When Cu2GaSe2Te [Cc] is calculated with r2SCAN, the electric field gradient Vzz at Ga is -2.45 ×10²¹ V/m², the EFG asymmetry (Ga) is 0.74, the magnitude of e²qQ/h at the Ga site is 10.1 MHz, the Ga NQR frequency ν_NQR (highest line) is 5.50 MHz, the electric field gradient Vzz at Te is 18.7 ×10²¹ V/m² and the EFG asymmetry (Te) is 0.66.
We ran HSE06 on O_{F} in FRhS [P3m1] and found that its (-1/0) CTL above the VBM is 0.76 eV and its (-1/0) CTL below the CBM is 1.29 eV.
When Cd6SnS3Se4 [Cm] (-1% biaxial strain in the (001) plane) is calculated with r2SCAN, the distance from Se to its farthest first-shell neighbor is 2.949 Å and the strain component in the direction normal to (001) is 0.908 %.
When a N_{i}-N_{i} pair in monoclinic hafnium oxide [P21/c] is calculated with HSE06 (remark: N_i–N_i(+6) may not be converged), the metastable (+5/+6) CTL above the VBM is 0.45 eV and the metastable (+5/+6) CTL below the CBM is 5.24 eV.
When Ca3N2OZn [P4/mmm] is calculated with r2SCAN, the energy separation ΔE to the next valence band is 0.00 eV.
We ran r2SCAN on wurtzite-stannite copper cadmium germanium sulfide and found that its E_form is -0.52 eV atom⁻¹.
We ran r²SCAN+rVV10 on KPaS3 (potassium protactinium sulfide) [R-3] and found that its me* in the ab plane is 19 m₀.
We ran r2SCAN on NiPt9In2 [P4/mmm] and found that its Ni 3d partial density of states at the Fermi level per eV per Ni atom is 0.84, its Pt 5d partial density of states at the Fermi level per eV per Pt atom is 0.87, its In 5s partial density of states at the Fermi level per eV per In atom is 0.11 and its In 5p partial density of states at the Fermi level per eV per In atom is 0.10.
When Ag2MgTeS4 [Imma] is calculated with r2SCAN, the stiffness matrix element C11 is 104 GPa, the stiffness matrix element C12 is 59.4 GPa, the stiffness matrix element C13 is 51.4 GPa, the stiffness matrix element C22 is 107 GPa, the stiffness matrix element C23 is 62.5 GPa and the stiffness matrix element C33 is 109 GPa.
When a (101)-oriented surface of intermetallic MnFe2Al3 [P4/mmm] (5.4 Å thick film) is calculated with r2SCAN, the theoretical VBM–CBM gap is 0.00 eV.
We ran r2SCAN on As2Ba2O9Te [P-1] and found that its highest LO frequency of the IR-active modes is 917 cm^-1.
We ran r2SCAN on V_{Po}^× (site 2 of 2) in Cs3PoSe [P-6] (30-atom supercell) (remark: doubtful: the moment doesn't fit the electron count, so bands are partly filled on this k-mesh) and found that its net μ_spin per cell is 1 μB and its maximum site-projected spin moment is 0.016 μB.